Simulation summary

formula  space group  case  method  remark  formation energy [eV]
PtAgCu6 intermetallic  P4/mmm  neutral missing copper atom (VCu) (next to 4 Ag and 8 Cu), 32-atom supercell, elemental reference states  HSE  doubtful: it includes the strain energy of another functional's geometry  0.8
La14YAl intermetallic  P4/mmm  neutral missing lanthanum atom (VLa) (site 4 of 5), 32-atom supercell, elemental reference states  r²SCAN+rVV10  doubtful: it includes the strain energy of another functional's geometry  1.6
ordered PtSSe0.8Te0.2  P3m1  neutral missing platinum atom (VPt) (site 5 of 5), 45-atom supercell, elemental reference states  SevenNet-0 (machine-learned potential)  doubtful: it includes the strain energy of another functional's geometry  1.9
strontium zirconium oxide Sr2Zr7O16  R-3  neutral missing oxygen atom (VO), O-rich limit  r²SCAN  -  6.1
chalcopyrite ZnSnN2  I-42d  neutral missing nitrogen atom (VN), N-rich limit  r²SCAN  -  0.7
Ba2Ti6O13  C2/m  neutral Ba vacancy, Ba-rich  r²SCAN+U  -  4.2
PdCu2In  P4/mmm  neutral Cu vacancy, 32-atom cell, from the pure elements  HSE  doubtful: it includes the strain energy of another functional's geometry  0.5
ordered Ga0.75Al0.25P  P-43m  neutral missing gallium atom (VGa), Ga-rich limit  r²SCAN  -  4.9
Au4AgCu2 intermetallic  Pbam  neutral antisite gold on the silver sublattice (AuAg), 28-atom supercell, elemental reference states  HSE  doubtful: it includes the strain energy of another functional's geometry  0.0
lithium hafnium bromide Li2HfBr6  P-31m  neutral missing lithium atom (VLi), 27-atom supercell, elemental reference states  optB88-vdW  doubtful: it includes the strain energy of another functional's geometry  4.1
Ca3LaPt8 intermetallic  P3m1  neutral missing platinum atom (VPt) (site 1 of 4), 36-atom supercell, elemental reference states  GGA-PBEsol  -  1.6
ordered In0.8Ga0.2Te0.6Se0.4  C2/m  neutral antisite gallium on the indium sublattice (GaIn) (site 1 of 2), 30-atom supercell, elemental reference states  HSE  doubtful: it includes the strain energy of another functional's geometry  0.2